First-principles data

InB2N3 (Cm, #8) was studied in PBE+D3(BJ), where its unit cell volume equals 256.6 Å³ and its number of formula units Z equals 4. Within hybrid DFT (HSE06), InRh2Ru (Fm-3m, #225) is found to have a unit cell volume (16 atoms) of 253.3 Å³. Ni2FeB2 (C2/m, #12) was studied in MACE-MPA-0 (machine-learned potential) (remark: doubtful: it relaxed to a cell whose proportions differ from the given one's by over 8%), where its unit cell volume equals 88.09 Å³ and its number of atoms in the cell equals 10. Within DFT-PBEsol, RhCo (P4/nmm, #129) is found to have a unit cell volume (Z = 2) of 48.32 Å³. Within DFT (r2SCAN), In4N2PSb (Cm, #8) is found to have a unit cell volume of 355.3 Å³ and a number of formula units Z of 2. Within rVV10, Ca2CdZnO2S2 (P3m1) is found to have a unit cell volume (8 atoms) of 150.5 Å³. TcVRbO5 (C2/c, #15) was studied in r²SCAN+U, where its unit cell volume equals 454.4 Å³ and its number of atoms in the cell equals 32. vacancy-ordered double perovskite rubidium hexachlorostannate was studied in OFR2, where its unit cell volume equals 994.8 Å³ and its number of formula units Z equals 4. Within DFT-PBEsol, InAuSe2 (R-3m, #166) is found to have a unit cell volume (hexagonal axes) of 326.7 Å³ and a number of atoms in the cell of 12. HfTi5N5 (C2/m) was studied in DFT (r2SCAN), where its unit cell volume (Z = 2) equals 236.9 Å³. Within EAM (force field), Ag3Ni2 (C2/m, #12) is found to have a unit cell volume (10 atoms) of 150.9 Å³ and a volume per atom of 15.09 Å³. Within MS-B86bl, titanium aluminide (P21/m, #11) is found to have a unit cell volume (4 atoms) of 65.17 Å³.